Formula	Space group	System	Theory	Remark	Result
SrMnRuP2	#119	-	PBEsol	not the ground state; without LO-TO splitting	highest zone-center phonon 414 cm-1
Na3GaRh2O6	#12	-	r²SCAN	-	electron mass (at 2° from c) 2.0 m_e; electron mass (along b) 2.2 m_e; electron mass (at 2° from the normal to the bc plane) 2.8 m_e
CaY2Cu2	P4/mbm	-	r²SCAN	-	states at the Fermi level per eV per atom of its element (Ca 3d) 0.60; states at the Fermi level per eV per atom of its element (Y 4d) 1.73; states at the Fermi level per eV per atom of its element (Cu 3d) 0.074
wurtzite GaN	-	pair made of a substitutional Fe impurity at the Ga site and interstitial Li	HSE06	-	binding energy (positive if they attract) (Fe_Ga(0) + Li_i(+1) → Fe_Ga–Li_i(+1)) 0.04 eV; binding energy (positive if they attract) (Fe_Ga(-1) + Li_i(+1) → Fe_Ga–Li_i(0)) 0.79 eV
ordered GaP0.6As0.4	#44	-	GFN1-xTB (tight binding)	-	lowest optical phonon at the zone centre (negative if imaginary) 58.84 cm⁻¹
Mn2CoNi2PtAl2	#115	-	r²SCAN	-	states at Fermi level with spin-orbit coupling 0.27 per eV per atom; cohesive energy with spin-orbit coupling 4.67 eV/atom
C13H11ClCuN3	Cmc21	S on Cl's site	r2SCAN+rVV10 with HSE06 band edges	further charges may be stable	zero phonon line (hole capture at charge -1) 1.71 eV; relaxation energy (hole capture at charge -1) 0.23 eV; mean phonon energy (hole capture at charge -1) 80 meV; classical barrier to nonradiative capture (hole capture at charge -1) 2.45 eV; emission peak if radiative (hole capture at charge -1) 1.49 eV; emission width at 300 K (hole capture at charge -1) 0.33 eV
Y5Al2Bi	#140	-	r²SCAN	-	resistivity times mean free path along worst axis 35.1 ×10⁻¹⁶ Ω m²
Cs3Pb2Cl9	#164	-	r2SCAN+rVV10	-	formation energy -1.71 eV/atom
Y3Si3O10F	P21/c	-	r²SCAN	-	electrons per atom (filled shells, Y 4d) 1.1; band centre from the valence band top (filled shells, Y 4d) -2.89 eV; electrons per atom (filled shells, Si 3p) 0.9; band centre from the valence band top (filled shells, Si 3p) -3.96 eV; electrons per atom (filled shells, O 2p) 5.1; band centre from the valence band top (filled shells, O 2p) -2.27 eV
V3N2	#167	-	r²SCAN	-	states at the Fermi level per eV per atom of its element (V 3d) 1.08; states at the Fermi level per eV per atom of its element (N 2p) 0.079
Ti2Ni3CuGa2	#156	-	PBEsol	-	formation energy -0.47 eV/atom